Computed values

monoclinic Cu2Se3SiTeZn (space group Cm) was studied in DFT (r2SCAN), where its cell volume V equals 359.0 Å³ and its number of formula units Z equals 2. Within DFT (r2SCAN), orthorhombic CNb3Si (space group Cmcm) is found to have a unit-cell volume of 288.0 Å³ and a number of atoms in the cell of 20. tetragonal AuHf2Ru (space group P4/nmm) was studied in DFT (r2SCAN), where its unit cell volume (8 atoms) equals 144.6 Å³. Within DFT (PBEsol), rhombohedral B6HfLu2 (space group R-3m) is found to have a unit cell volume (hexagonal axes) of 282.3 Å³ and a number of formula units Z of 3. Within DFT (r2SCAN), Au3Ru2O6 (space group C2/m) is found to have a volume of the unit cell of 291.9 Å³ and a number of atoms in the cell of 22. Within PET-OMat-S (machine-learned potential), Mg2Hg5STe6 (space group R3m) is found to have a unit-cell volume (hexagonal axes, 42 atoms) of 1456 Å³ and a volume per atom of 34.68 Å³. monoclinic HfS3Te3Zr2 (space group Cm) was studied in r²SCAN+D3(BJ), where its volume of the unit cell equals 486.4 Å³ and its number of atoms in the cell equals 18. Within DFT (r2SCAN), tetragonal MgO2Zn (space group I4_1/amd) is found to have a unit cell volume of 152.0 Å³ and a number of formula units Z of 4. Ti5Cu3Ru2 (space group P3m1) was studied in PET-OMat-S (machine-learned potential), where its conventional cell volume (Z = 1) equals 152.0 Å³. Within PET-OMat-S (machine-learned potential), tetragonal FeMnTiV (space group P4mm) is found to have a unit cell volume (Z = 1) of 49.53 Å³ and a volume per atom of 12.38 Å³. Within DFT (r2SCAN), monoclinic Ba3Cu2Pd2 (space group C2/m) is found to have a unit cell volume of 396.8 Å³ and a number of formula units Z of 2. Within DFT (r2SCAN), Tl3Nd3WO12 (space group R3) is found to have a volume of the unit cell (hexagonal axes, Z = 3) of 837.3 Å³. Within DFT (PBEsol), tetragonal InN2Y (space group P4/mmm) is found to have a unit cell volume (4 atoms) of 54.15 Å³ and a volume per atom of 13.54 Å³. Within DFT (PBEsol), tetragonal In2La4O (space group I4/mmm) is found to have a volume of the conventional unit cell (14 atoms) of 402.4 Å³. tetragonal AgIn4Ni (space group P4/mmm) was studied in AM05, where its cell volume (Z = 1) equals 127.4 Å³ and its volume per atom equals 21.23 Å³. Within revPBE+D3, CeB4 (space group P4/mbm) is found to have a cell volume V (Z = 4) of 202.8 Å³. Within r²SCAN+rVV10, alpha-Bi2Rh is found to have a unit cell volume (Z = 4) of 292.8 Å³. orthorhombic Co7NiTi (space group Imm2) was studied in EAM (force field), where its unit cell volume equals 211.8 Å³ and its number of formula units Z equals 2. monoclinic Br8Rb2Sn3 (space group C2/m) was studied in r²SCAN+rVV10, where its cell volume V (26 atoms) equals 996.1 Å³. tetragonal Ag2SrTe2 (space group I4/mmm) was studied in r²SCAN-L, where its volume of the conventional unit cell (Z = 2) equals 280.2 Å³. trigonal B4N3P (space group P3m1) was studied in DFT (PBEsol), where its conventional cell volume equals 57.06 Å³ and its number of formula units Z equals 1. Within DFT (PBE), tetragonal CuFe2NPd (space group P4/mmm) is found to have a volume of the unit cell of 58.18 Å³ and a number of formula units Z of 1. Na2La2Ti3O10 (space group I4/mmm) was studied in DFT (PBE), where its unit cell volume equals 431.5 Å³ and its number of formula units Z equals 2. rhombohedral Nb7Rh6 (space group R-3m) was studied in SevenNet-0 (machine-learned potential), where its unit cell volume (hexagonal axes, 39 atoms) equals 643.5 Å³ and its volume per atom equals 16.50 Å³.